Simulation summary

Nb2Ru3Sn2 in R3m
functional: GW (G0W0@HSE06)
computed band-gap energy: 0.3 eV

VRhGe in Pnma
functional: r²SCAN
mean combined spin moment of each V atom and the polarization it induces: 2.24 μB

manganese(III) orthophosphate in P-1
functional: r2SCAN+U
electric field gradient (EFG) V_zz at manganese nuclei: -4.76 ×10²¹ V/m²
quadrupole asymmetry parameter for manganese: 0.73
unsigned quadrupole coupling constant (QCC) of Mn: 38.0 MHz
highest-frequency Mn NQR line: 10.5 MHz
electric field gradient (EFG) V_zz at phosphorus nuclei: 2.92 ×10²¹ V/m²
quadrupole asymmetry parameter for phosphorus: 0.69

Pd4TlSb12 in Im-3, (100) surface
functional: r²SCAN
E_surf: 0.5 J/m2

KCo2Sb2 in I4/mmm
functional: r2SCAN+rVV10
ρ_calc: 5.68 g/cc
energy above the convex hull of competing phases: 180 meV atom⁻¹
cohesive energy of the solid: 3.39 eV/atom
electronic density of states at the Fermi level N(E_F): 0.38 per eV per atom

La3Au4Si4 in Immm
functional: r²SCAN
CIE 1976 lightness: 77
CIELAB a* (+ red, − green): 1
b* (CIELAB color): 0.00
CIELAB chroma C*: 1

Gd3In5 in Cmcm
functional: r²SCAN
magnetic moment per atom: 0.0 μ_B/atom

TiRuRhPt in Pmmm
functional: r²SCAN
C44: 183 GPa
C55: 192 GPa
C66: 207 GPa

Rb2PaPuO6 in P4/mmm
functional: r²SCAN
ΔE to next VB (same spin): 0.00 eV

SrCu2O3 in Cmmm, at 300 K
functional: r²SCAN
κ_L: 8.3 W/(m K)
lattice thermal conductivity without isotope scattering: 8.4 W/(m K)
lattice thermal conductivity κ_L for 100 nm grains: 5.8 W/(m K)
thermal diffusivity of the lattice: 3.2 mm²/s
isochoric heat capacity Cv: 2.62 MJ/(m³ K)
specific-heat-weighted anharmonic phonon linewidth in percent of frequency: 2.3

Co4ZnGa11 in P2/m
functional: r²SCAN
shear modulus of elasticity: 67 GPa
tensile modulus: 169 GPa

KSr2IrH8 in P-3m1
functional: r²SCAN
computed direct band gap with SOC: 3.34 eV

Bi3ScO7 in C2221, electrons in the conduction band
functional: r2SCAN + spin-orbit coupling
remark: The undoped crystal's own electrons and holes change the coefficient by 10 μV/K or more up to 10²⁰ per cm³ at 300 K, up to 10²¹ at 600 K and up to 10²¹ at 900 K, and the second set's often at heavier doping and lower temperature too. Those values hang on the overlap, and on giving electrons and holes the same relaxation time. r2SCAN can close a real gap. HSE06 gives these bands a gap of 0.12 eV
thermoelectric power at 600 K and a carrier density of 1e+18 cm⁻³: -41 uV/K
thermoelectric power at 600 K and a carrier density of 1e+19 cm⁻³: -43 uV/K
thermoelectric power at 600 K and a carrier density of 1e+20 cm⁻³: -63 uV/K
thermoelectric power at 600 K and a carrier density of 1e+21 cm⁻³: -67 uV/K

LaTaIr2Al in I-4m2
functional: r²SCAN
unscreened plasma frequency: 3.45 eV
Fermi-surface rms average of v_F: 2.68 ×10⁵ m/s
interconnect figure of merit ρλ: 12.1 ×10⁻¹⁶ Ω m²
lowest plasma frequency ω_p: 2.59 eV
maximum plasma frequency: 3.81 eV
ρλ product along the best axis: 10.2 ×10⁻¹⁶ Ω m²

LiNi2P2 in I4/mmm
functional: r²SCAN
K_0: 132 GPa

Ta2Se in P4/nmm
functional: r2SCAN+rVV10
layer strain upon isolation from the bulk: 0.0 %
center-to-center distance between adjacent layers in the bulk: 9.98 Å
minimum interatomic separation between neighbouring layers: 3.66 Å